DFT results

[r2SCAN] monoclinic CaAs₂ [P2₁/m, no. 11], temperature: 300 K: percentage ratio of third-order to harmonic forces under classical thermal sampling = 22, percentage share of four-phonon interactions in the scattering of heat-conducting phonons = 5, percentage contribution of tunneling to thermal conductivity = 3
[r2SCAN] alpha-Y₂Si₂O₇ (001) [P-1, no. 2], O-terminated, with 2 O beneath, from the bulk band edges: CBM depth below vacuum = 1.14 eV